First-principles data

HISS run on Pb2CdS2Se (P1, No. 1), (010) face, 4.2 Å film finished: calculated smallest direct gap = 2.667 eV
r2SCAN+rVV10 run on C6H9N5O4 (P-1) finished: bulk modulus B_0 = 19 GPa
r2SCAN run on BaLaZn4 (P6/mmm) finished: unsigned quadrupole coupling constant (QCC) of La = 62.2 MHz, highest pure quadrupole resonance frequency of lanthanum = 13.3 MHz, main component V_zz of the EFG tensor at Zn = 6.09 ×10²¹ V/m², quadrupole asymmetry parameter for zinc = 0.00, unsigned quadrupole coupling constant (QCC) of Zn = 18.0 MHz, highest pure quadrupole resonance frequency of zinc = 5.39 MHz
r2SCAN run on Fr5AmO6 (C2/m) finished: magnetic polarization J = 0.077 T